Calculated properties

compound  symmetry  functional  remark  result
Pb2GaAlS5  Cmc2_1  DFT-r2SCAN  -  unit cell volume (36 atoms) 808.9 Å³
TiPd  P4/nmm  DFT-PBEsol  -  unit cell volume (Z = 2) 61.27 Å³
CsPuSnCl6  C2  r2SCAN+rVV10  -  unit cell volume 656.5 Å³; number of formula units Z 2
Hg4TeSeS2  I-42m  r2SCAN+rVV10  -  unit cell volume 457.4 Å³; number of formula units Z 2
nickel orthosilicate spinel  -  TM  doubtful  unit cell volume (56 atoms) 519.2 Å³
Cu2HgSiS2Te2  P1  DFT-PBEsol  -  unit cell volume 182.2 Å³; number of atoms in the cell 8
U4Hf3P8  R-3m  DFT-r2SCAN  -  unit cell volume (hexagonal axes, Z = 3) 964.8 Å³
GePb2  P3m1  DFT (LDA)  -  unit cell volume 410.2 Å³; number of formula units Z 4; volume per atom 34.18 Å³